DFT results

[r2SCAN+rVV10] ThSnI6 (space group P-31c): cell volume V = 694.9 Å³, number of atoms in the cell = 16
[DFT (r2SCAN)] NaAuHfF6 (space group P-6, hexagonal): unit cell volume = 108.4 Å³, number of atoms in the cell = 9
[SevenNet-0 (machine-learned potential)] Li2NbBiO6 (space group R3): volume of the conventional unit cell (hexagonal axes) = 371.7 Å³, number of formula units Z = 3
[DFT-PBEsol] Nb4Si4BiSb3 (space group I4mm, tetragonal): cell volume V (24 atoms) = 436.4 Å³
[DFT (r2SCAN)] CaPt4Si2 (space group P4_2/mnm, tetragonal): conventional cell volume = 229.3 Å³, number of atoms in the cell = 14, volume per atom = 16.38 Å³
[DFT-PBE] GaAl5P6 (space group P3m1): cell volume (12 atoms) = 250.3 Å³
[DFT (r2SCAN)] TaAg3 (space group P-6m2, hexagonal): volume of the unit cell (4 atoms) = 69.70 Å³, volume per atom = 17.43 Å³
[PBEsol0] Sr4SnSe5 (space group R-3m): unit cell volume (hexagonal axes) = 878.1 Å³, number of formula units Z = 3
[DFT-PBEsol] Nb10Mo (space group C2/m, monoclinic): unit-cell volume (Z = 2) = 379.9 Å³, volume per atom = 17.27 Å³
[DFT (r2SCAN)] Ca3Ga2Al9 (space group Immm, orthorhombic): unit cell volume = 563.9 Å³, number of atoms in the cell = 28
[DFT (r2SCAN)] Pb2Rh (space group I4/mcm, tetragonal): unit cell volume = 266.9 Å³, number of formula units Z = 4, volume per atom = 22.24 Å³
[PET-MAD-S 1.6 (machine-learned potential)] W3N (space group P6322): unit cell volume = 105.3 Å³, number of atoms in the cell = 8
[MACE-MPA-0+D3(BJ) (machine-learned potential)] Na4TeSeO6 (space group P3, trigonal): cell volume = 174.9 Å³, number of atoms in the cell = 12, volume per atom = 14.58 Å³
[PET-OMAD-S (machine-learned potential)] TiIrAgCu (space group F-43m, cubic): volume of the conventional unit cell = 228.2 Å³, number of atoms in the cell = 16, volume per atom = 14.26 Å³
[PBE+U] Eu2Ta2O7 (space group Cmcm, orthorhombic): unit cell volume = 634.0 Å³, number of atoms in the cell = 44
[rVV10] NbOClBr2 (space group C2, monoclinic): unit-cell volume (Z = 4) = 502.3 Å³, volume per atom = 25.11 Å³
[vdW-DF-cx] L11 PtCu (space group R-3m, rhombohedral): volume of the conventional unit cell (hexagonal axes, Z = 3) = 81.27 Å³
[r2SCAN+rVV10] Hf3TaP4 (space group P3m1, trigonal): cell volume = 138.6 Å³, number of formula units Z = 1
[DFT-PBEsol] ReInAl2 (space group I4/mmm, tetragonal): cell volume V = 128.0 Å³, number of atoms in the cell = 8
[DFT (LDA)] Li2Hf2O5 (space group P4/mmm, tetragonal): cell volume V (Z = 1) = 114.8 Å³, volume per atom = 12.76 Å³
[DFT-PBE] KLaHf2O6 (space group Pmm2): cell volume V (10 atoms) = 141.4 Å³
[DFT-PBEsol] MgPd2Ag (space group P4/mmm, tetragonal): cell volume V = 61.89 Å³, number of formula units Z = 1
[DFT-PBE] GeWO5 (space group Pmma, orthorhombic): cell volume = 178.4 Å³, number of atoms in the cell = 14, volume per atom = 12.74 Å³
[r2SCAN+rVV10] GeB2Se5 (space group P-1, triclinic): volume of the conventional unit cell = 754.6 Å³, number of atoms in the cell = 32
[DFT-PBEsol] Ag2InBO4 (space group I-4, tetragonal): conventional cell volume = 196.2 Å³, number of atoms in the cell = 16
[DFT (r2SCAN)] Cs2TiClBr5 (space group I4mm, tetragonal): unit cell volume (18 atoms) = 620.7 Å³
[MACE-MPA-0 (machine-learned potential)] Ti2VGe2Si4 (space group C222, orthorhombic): volume of the conventional unit cell (18 atoms) = 255.8 Å³
[rev-vdW-DF2] WMoO6 (space group Pm): conventional cell volume = 101.8 Å³, number of formula units Z = 1
[r2SCAN+U] Mn16MoSi15O48 (space group P1): conventional cell volume (80 atoms) = 925.6 Å³
[HISS+SOC] CaCO3 (space group C2/m): cell volume = 236.8 Å³, number of formula units Z = 4
[DFT (r2SCAN)] OsAsTe (space group F-43m): volume of the unit cell (48 atoms) = 1046 Å³
[DFT (LDA)] Cu2Au7Zn3 (space group P-62m, hexagonal): unit cell volume = 181.4 Å³, number of formula units Z = 1